Computed values

Within r2SCANh, monoclinic Ti₉Ca₁₀H₄O₂₆ (space group Pm) is found to have a unit cell volume of 557.6 Å³ and a number of atoms in the cell of 49. hexagonal VRbI₃ (space group P6₃/mmc) was studied in r2SCAN+rVV10, where its unit cell volume equals 369.2 Å³ and its number of atoms in the cell equals 10. Within DFT (r2SCAN), B2O3 (space group I4122) is found to have a unit cell volume of 9832 Å³, a number of atoms in the cell of 120 and a volume per atom of 81.93 Å³. AgMnF3 (space group Pm-3m) was studied in MACE-MPA-0 (machine-learned potential) (remark: not the ground state), where its unit cell volume equals 73.29 Å³ and its number of atoms in the cell equals 5. Within GFN1-xTB (tight binding), Al5As4Sb (space group Imm2) is found to have a unit cell volume of 446.9 Å³ and a number of atoms in the cell of 20. Within r2SCAN+D3(BJ)-ATM, inverse spinel cadmium orthostannate (space group Imma) is found to have a unit cell volume of 389.3 Å³ and a number of formula units Z of 4. Within DFT (PBE), rhombohedral ordered GeSe₀.₅Te₀.₅ (space group R3̄m) is found to have a unit cell volume (hexagonal axes, 12 atoms) of 298.3 Å³. Within DFT (PBEsol), trigonal Al₄CuRh (space group P3m1) is found to have a unit cell volume (6 atoms) of 88.16 Å³.